First-principles data

DFT-r2SCAN run on tetragonal Ag₂BiSbF₈ (#139) finished: volume of the unit cell = 355.9 Å³, number of formula units Z = 2
PBE+D3(BJ) run on CdSn5O6 (Cm) finished: conventional cell volume (24 atoms) = 416.6 Å³
PET-OMat-S+D3(BJ) (machine-learned potential) run on ZnCdGa4Se8 (C2) finished: conventional cell volume (28 atoms) = 690.4 Å³, volume per atom = 24.66 Å³
DFT-r2SCAN run on orthorhombic Yb₃Mg₂Si₃ (#63) finished: unit cell volume (Z = 4) = 703.7 Å³
DFT-PBEsol run on monoclinic Ga₂AlB₂N₅ (#8) finished: conventional cell volume = 175.8 Å³, number of formula units Z = 2, volume per atom = 8.790 Å³
DFT-r2SCAN run on TaNb2O6 (P21/c) finished: volume of the conventional unit cell (36 atoms) = 424.8 Å³, volume per atom = 11.80 Å³
r²SCAN+rVV10 run on matlockite (PbClF) finished: unit-cell volume = 120.1 Å³, number of atoms in the cell = 6, volume per atom = 20.01 Å³
DFT-PBEsol run on SrCaHfZrO6 (F-43m) finished: cell volume = 550.7 Å³, number of atoms in the cell = 40
r²SCAN+U+rVV10 run on trigonal CeMnBr₆ (#162) finished: cell volume (Z = 1) = 262.2 Å³, volume per atom = 32.78 Å³
PBE0 run on Ca2Ge7O16 (P-4b2) finished: unit-cell volume (50 atoms) = 603.0 Å³, volume per atom = 12.06 Å³
DFT-r2SCAN run on tetragonal Nb₃Ge₂ (#127) finished: cell volume V (Z = 2) = 167.4 Å³
DFT (LDA) run on cubic HBr (#225) finished: cell volume = 106.8 Å³, number of formula units Z = 4, volume per atom = 13.35 Å³
PET-MAD-S 1.6 (machine-learned potential) run on monoclinic In₂AlGaTe₃Se (#8) finished: conventional cell volume = 500.0 Å³, number of formula units Z = 2, volume per atom = 31.25 Å³
SevenNet-l3i5 (machine-learned potential) run on orthorhombic NaCu₃ZrTe₂S₂ (#35) finished: conventional cell volume = 431.4 Å³, number of formula units Z = 2
DFT (LDA) run on cubic ordered CdTe₀.₂₅Se₀.₇₅ (#215) finished: unit cell volume = 226.5 Å³, number of atoms in the cell = 8
HSE06+D3 run on trigonal ZnAt₂ (#164) finished: cell volume V (3 atoms) = 106.7 Å³
DFT-PBEsol run on monoclinic W₂MoGeSi₅ (#8) finished: cell volume V = 245.4 Å³, number of atoms in the cell = 18
r²SCAN+rVV10 run on trigonal Rb₂C₆H (#164) finished: cell volume V (18 atoms) = 284.8 Å³, volume per atom = 15.82 Å³
vdW-DF-cx run on hexagonal ordered Si₀.₅Sn₀.₅ (#186) finished: unit-cell volume = 109.4 Å³, number of atoms in the cell = 4
PET-OMAD-S (machine-learned potential) run on tetragonal Rb₃VO₈ (#121) finished: unit cell volume (24 atoms) = 377.2 Å³
DFT-PBE run on tetragonal MnCuHg₂ (#123) finished: volume of the unit cell = 70.49 Å³, number of formula units Z = 1
r²SCAN+rVV10 run on monoclinic Ca₃PdSb₃ (#12) finished: unit cell volume (Z = 4) = 743.7 Å³
r²SCAN+D3 run on orthorhombic K₂PdSe₁₀ (#55) finished: volume of the unit cell = 1510 Å³, number of formula units Z = 4
DFT-r2SCAN run on monoclinic Ti₅N₂ (#15) finished: conventional cell volume (28 atoms) = 367.4 Å³